DFT results

When tetragonal Sc$_{2}$YZn$_{2}$ in P4/mbm is calculated with r²SCAN, the V$_{zz}$ at the Y nucleus is 9.73 ×10²¹ V/m², the electric field gradient asymmetry η at the yttrium nucleus is 0.00, the V$_{zz}$ at the Sc nucleus is -2.12 ×10²¹ V/m², the electric field gradient asymmetry η at the scandium nucleus is 0.32, the absolute value of eQV_zz/h at the scandium nucleus is 11.3 MHz and the max. NQR freq. (Sc) is 2.39 MHz.
When Sc2RhAu6 in C2/m is calculated with r²SCAN, the V$_{zz}$ at the Sc nucleus is 0.75 ×10²¹ V/m², the electric field gradient asymmetry η at the scandium nucleus is 0.28, the absolute value of eQV_zz/h at the scandium nucleus is 3.97 MHz, the max. NQR freq. (Sc) is 0.845 MHz, the V$_{zz}$ at the Rh nucleus is -10.0 ×10²¹ V/m² and the electric field gradient asymmetry η at the rhodium nucleus is 0.62.